Mg$_{2}$CaSrF$_{8}$ [I$\bar{4}$, no. 82] was studied in r2SCAN, where its conventional cell volume equals 318.5 Å³ and its number of formula units Z equals 2.
Within r2SCAN, Pr$_{2}$K$_{4}$TeSe$_{2}$S$_{4}$ [P2, no. 3] is found to have a volume of the unit cell of 389.2 Å³ and a number of atoms in the cell of 13.
PtZrSe$_{2}$Te$_{2}$ [P3m1, no. 156] was studied in rVV10, where its cell volume (6 atoms) equals 159.4 Å³.
Within PET-OMat-S (machine-learned potential), TaNb5P6 [R3] is found to have a volume of the unit cell (hexagonal axes, 36 atoms) of 704.1 Å³ and a volume per atom of 19.56 Å³.
Within EAM (force field), Al2Cu [I41/amd] is found to have a volume of the conventional unit cell (Z = 4) of 177.8 Å³.
La$_{2}$CH$_{2}$ [P$\bar{3}$m1, no. 164] was studied in r2SCAN, where its unit cell volume equals 88.70 Å³ and its number of formula units Z equals 1.
rutile GeO$_{2}$ [P4$_{2}$/mnm, no. 136] was studied in PBEsol, where its unit cell volume equals 56.55 Å³, its number of atoms in the cell equals 6 and its volume per atom equals 9.425 Å³.
SrMnP$_{2}$O$_{8}$ [C2/c, no. 15] was studied in r2SCAN+U, where its unit cell volume equals 588.5 Å³ and its number of formula units Z equals 4.
Within PET-OMat-S+D3(BJ) (machine-learned potential), WSSe [P$\bar{6}$m2, no. 187] is found to have a unit cell volume (6 atoms) of 112.5 Å³ and a volume per atom of 18.75 Å³.
Within PET-OMat-S (machine-learned potential), CsSmSe$_{2}$ [R$\bar{3}$m, no. 166] is found to have a cell volume V (hexagonal axes) of 413.5 Å³ and a number of atoms in the cell of 12.
Within r2SCAN, NiTaSi [F$\bar{4}$3m, no. 216] is found to have a volume of the unit cell of 178.4 Å³ and a number of atoms in the cell of 12.
AuAgAl$_{2}$O$_{4}$ [P$\bar{6}$m2, no. 187] was studied in r2SCAN, where its conventional cell volume (8 atoms) equals 88.51 Å³ and its volume per atom equals 11.06 Å³.
Within r2SCAN+rVV10, NpRbBr$_{6}$ [C2/m, no. 12] is found to have a unit-cell volume of 574.1 Å³ and a number of atoms in the cell of 16.
NiCo$_{2}$Si$_{6}$ [Immm, no. 71] was studied in PBE, where its cell volume V (18 atoms) equals 231.9 Å³.
Ni$_{3}$La$_{4}$Sb$_{8}$ [I$\bar{4}$2m, no. 121] was studied in r2SCAN+rVV10, where its volume of the conventional unit cell equals 770.7 Å³, its number of atoms in the cell equals 30 and its volume per atom equals 25.69 Å³.
Within PBE, TiNiO$_{3}$ [R3c, no. 161] is found to have a unit cell volume (hexagonal axes, Z = 6) of 306.5 Å³.
Within r2SCAN+rVV10, Tl2ReTc3O16 [P-1] is found to have a cell volume V (44 atoms) of 713.2 Å³.
Mg4HgSe5 [I4/mmm] was studied in PET-OMat-S (machine-learned potential), where its unit cell volume (20 atoms) equals 438.8 Å³.
Within r2SCAN, VEuO$_{2}$N [P4/mmm, no. 123] is found to have a conventional cell volume (5 atoms) of 55.80 Å³ and a volume per atom of 11.16 Å³.
PbGeO$_{3}$ [R3c, no. 161] was studied in PBE, where its unit cell volume (hexagonal axes, 30 atoms) equals 354.8 Å³.
Within PBEsol, TaZrSi [Ima2, no. 46] is found to have a volume of the conventional unit cell (Z = 4) of 206.2 Å³.
Fr2HfF6 [P-3m1] was studied in r2SCAN, where its volume of the conventional unit cell equals 183.6 Å³ and its number of atoms in the cell equals 9.
H2TaVS6 [R3] was studied in PBE+D3(BJ), where its unit cell volume (hexagonal axes, Z = 3) equals 454.0 Å³.
Within PBE, TiSiO$_{4}$ [P6$_{3}$mc, no. 186] is found to have a unit cell volume of 251.8 Å³, a number of atoms in the cell of 12 and a volume per atom of 20.98 Å³.
PbPoS$_{3}$ [R3c, no. 161] was studied in r2SCAN+rVV10, where its unit cell volume (hexagonal axes, Z = 6) equals 846.6 Å³.
Within r2SCAN+rVV10, SnCo$_{2}$Dy$_{6}$ [Immm, no. 71] is found to have a unit cell volume of 882.4 Å³ and a number of formula units Z of 4.
Within rVV10, WMgSe$_{4}$ [C2/c, no. 15] is found to have a conventional cell volume (24 atoms) of 612.4 Å³.
TiZrBa$_{2}$O$_{6}$ [Fm$\bar{3}$m, no. 225] was studied in AM05, where its cell volume V (40 atoms) equals 543.6 Å³.
AlIr$_{2}$Ca$_{2}$ [Immm, no. 71] was studied in PBEsol, where its cell volume V equals 199.9 Å³ and its number of atoms in the cell equals 10.
Within r2SCAN, MnLi$_{3}$N$_{2}$ [Ibam, no. 72] is found to have a cell volume (24 atoms) of 235.0 Å³.
Within r2SCAN, Sc5Sn3 [P63/mcm] is found to have a unit cell volume (Z = 2) of 374.7 Å³.
Ir$_{2}$PtGe$_{4}$ [R$\bar{3}$m, no. 166] was studied in MACE-MPA-0 (machine-learned potential), where its conventional cell volume (hexagonal axes, Z = 3) equals 362.8 Å³ and its volume per atom equals 17.27 Å³.